Calculated properties

N₃Zr₄ in Cmmm by r2SCAN → theoretical energy gap 0.0 eV